- MgB2GeO6 in #148: DFT (PBEsol) mean long-wavelength refractive index 1.837, Δn (ne − no) -0.146
- MgBeSe2 in Cm: r2SCAN meta-GGA mean force-constant self-term for Mg 109 N/m, mean force-constant self-term for Be 101 N/m, mean force-constant self-term for Se 134 N/m
- NbMnBe2 in #166, j: 0.38, double counting: fixed, bands: r2scan, kelvin: 600: r2SCAN+DMFT at 600 K with J = 0.38 eV and a fixed double counting, paramagnetic band gap of the paramagnetic state from DMFT 0.0 eV, mass enhancement m*/m from DFT+DMFT 1.30, DMFT electronic specific heat coefficient per formula unit 11.3 mJ/(mol K²), maximum persistent local magnetic moment along one axis in the paramagnetic state (DMFT) 0.40 μB, largest DMFT instantaneous on-site magnetic moment (z component) 1.80 μB
- Sr2PdAl in #160, Al_Pd^0 defect, 28-site supercell: SOGGA11 (remark: doubtful) N(E) within ~0.4 eV of EF 0.845 states/eV per atom
- Bi2SbS4 in #74: optB86b-vdW N(E) within ~0.4 eV of EF 0.337 states/eV per atom
- rhombohedral LaNiO3: HSE06 hybrid DFT E_f -2.4 eV/atom
- ilmenite-type lithium metatantalate in #148: r2SCAN meta-GGA shear modulus G 40 GPa, modulus of elasticity 105 GPa; vs measured: LiTaO3 (R3c): Young's modulus 200 GPa (approximate value); LiTaO3 (trigonal, R3c): shear modulus 92.02 GPa (298 K, Hill average of measured adiabatic single-crystal elastic constants)
- Zr2AuAg in P4mm, (110) surface, 7.4 Å film: HSE06 hybrid DFT calculated VBM–CBM gap 0.0 eV
- CsTl5O8 in #12: r2SCAN shifted to the HSE06 gap calculated absorption onset energy minus bandgap 0.36 eV, E_onset (direct absorption, α = 10/μm) 2.46 eV, direct optical absorption coefficient α at λ = 589 nm 5.1 per μm, ideal PCE at 0.5 μm absorber thickness (direct transitions only) 22.6 %
- GeAsSe in Pnna, at 600 K: r2SCAN+rVV10 cubic anharmonic force as a percentage of the harmonic force at classical thermal displacements 22, percentage share of four-phonon interactions in the scattering of heat-conducting phonons 18, coherences' conductivity κC as a percentage of total lattice thermal conductivity 8
- BiCuS2(001) with an Ag(111) overlayer, coincidence cell 3: r2SCAN+rVV10 (remark: this method failed a lab check: work of separation) work per unit area to separate the interface into two free surfaces 0.891 J/m^2
- Zr5Pb3Sn in P63/mcm: r2SCAN meta-GGA occupation n_4d per Zr atom 3.1, EF-referenced center of mass of the occupied Zr 4d partial DOS -1.62 eV, occupation n_6s per Pb atom 1.5, EF-referenced center of mass of the occupied Pb 6s partial DOS -9.11 eV, occupation n_6p per Pb atom 2.9, EF-referenced center of mass of the occupied Pb 6p partial DOS -2.56 eV
- Hg3IrO6 in #167: r2SCAN meta-GGA B0 42 GPa
- Gd2NiRu3 in R-3m: r2SCAN meta-GGA E_f -0.3 eV/atom
- SmBi2O4I in #123: r2SCAN meta-GGA occupation n_2p per O atom 5.0, band center ε_2p − E_VBM of occupied O states -2.56 eV, occupation n_5p per I atom 5.5, band center ε_5p − E_VBM of occupied I states -1.40 eV
- Ir5AuZn6 in #71, Mössbauer signal from 193Ir nuclei: r2SCAN meta-GGA average isomer shift relative to Ir metal -1.28 mm/s